DFT results

Crystal; Symmetry; Functional; Refractive index n (λ → ∞); Electronic contribution to the dielectric constant; Index of refraction at 589 nm; Δn (long-wavelength limit); Double refraction for 589 nm light; Abbe number
SrY4Si3O13; P63, no. 173; r²SCAN shifted to the HSE06 gap; 1.80; 3.23; 1.82; 0.013; 0.014; 58